When Ba8In2Si (space group C2/m) is calculated with r2SCAN, the volume is 45 Å³/atom.
We ran LDA on LaRuCuB2 (space group I-4m2, no. 119) and found that its volume is 14 Å³/atom.
We ran r2SCAN+U on CaMg30CoO32 (space group P4/mmm, no. 123) and found that its energy above hull is 17 meV/atom and its density is 3.68 g/cm³.
When Pb2InUS6 (space group R3, no. 146) is calculated with r2SCAN+rVV10, the formation energy is -1.0 eV/atom.
We ran r2SCAN, of the electrons alone, at long wavelengths on InGe2P (space group Pmn21, no. 31) and found that its birefringence is 0.031 and its refractive index is 3.674.
When YHf4Rh5 (space group P4/mmm, no. 123) is calculated with r2SCAN, the nearest neighbours (Hf–Rh) is 2.71 Å and the nearest neighbours (Y–Rh) is 3.12 Å.
When S vacancy in 2H-SnS2 (space group P-3m1) is calculated with HSE06 (remark: further charges may be stable), the transition level above valence band (+2/0) is 1.56 eV and the transition level below conduction band (+2/0) is 0.84 eV.
When TiMoSi4 (space group C2/m) is calculated with r2SCAN, the reflectance (450 nm) is 44 %, the reflectance (550 nm) is 47 %, the reflectance (633 nm) is 47 % and the reflectance (650 nm) is 47 %.
We ran r2SCAN+rVV10 on Rb4ThPu3Se8 (space group R-3m, no. 166) and found that its net magnetic moment is 1.0 μB/atom.
When Sr2FeWO6 (strontium iron tungstate) (space group P-1, no. 2) is calculated with r2SCAN+U, the energy above hull is 0.0 meV/atom and the density is 6.71 g/cm³.
We ran r2SCAN with HSE06 band edges on a F interstitial (F_i) in Ba3HfF10 (space group Cmcm, no. 63) (in the growth regime where the defect forms most readily) and found that its formation energy with Fermi level at valence band top (charge +1) is 0.60 eV, its formation energy with Fermi level at valence band top (charge 0) is 1.62 eV and its formation energy with Fermi level at valence band top (charge -1) is 3.27 eV.
We ran r2SCAN+rVV10 with HSE06 band edges on Cu2CdSnTe4(101) [I-42m] on top of CuBS2(110) [I-42d] and found that its valence offset (film less substrate) is 0.900 eV and its conduction offset (film less substrate) is -1.32 eV.